DFT results

When CuAuRb2Se2 (space group #12) is calculated with PBEsol, the cell volume V (Z = 2) is 401.9 Å³.
We ran r2SCAN on γ′-AlCu3 and found that its volume of the conventional unit cell (8 atoms) is 96.44 Å³.
We ran PBEsol on SrLi4Se2Cl2 (space group #123) and found that its cell volume is 210.0 Å³ and its number of atoms in the cell is 9.
When ZnLaSbO (space group #129) is calculated with r2SCAN, the cell volume V is 171.5 Å³ and the number of formula units Z is 2.
When NbTa3C2Se4 (space group #8) is calculated with r2SCAN+D3(BJ), the cell volume V is 346.0 Å³ and the number of atoms in the cell is 20.
We ran r2SCAN+rVV10 on InCoTe2 (space group #5) and found that its unit cell volume is 480.3 Å³ and its number of formula units Z is 4.
When NbAlLu2O7 (space group #8) is calculated with r2SCAN, the volume of the conventional unit cell is 312.0 Å³ and the number of formula units Z is 2.
When RhPI2 (space group #156) is calculated with MACE-MPA-0+D3(BJ) (machine-learned potential), the volume of the conventional unit cell is 104.0 Å³ and the number of atoms in the cell is 4.
When Ho3Fe2Rh2Ge4 (space group Immm) is calculated with PBE, the unit-cell volume (22 atoms) is 403.3 Å³.
When PdPt4MgSb (space group #123) is calculated with r2SCAN, the cell volume V is 118.4 Å³ and the number of atoms in the cell is 7.
When B2 ZnCu is calculated with PBE, the unit cell volume (2 atoms) is 26.14 Å³ and the volume per atom is 13.07 Å³.
When ZnCuRh14 (space group #123) is calculated with r2SCAN, the unit cell volume is 217.8 Å³, the number of atoms in the cell is 16 and the volume per atom is 13.61 Å³.
When Be3CoO4 (space group I-42m) is calculated with r2SCAN, the unit cell volume (16 atoms) is 127.1 Å³ and the volume per atom is 7.943 Å³.
We ran r2SCAN on Cu2SnSeS2 (space group Cmc21) and found that its cell volume is 504.0 Å³ and its number of atoms in the cell is 24.
When PtZnBaTe3 (space group #11) is calculated with r2SCAN, the unit cell volume is 350.0 Å³ and the number of atoms in the cell is 12.
When Cr2BaO4 (space group #227) is calculated with PBE, the unit cell volume (56 atoms) is 756.6 Å³.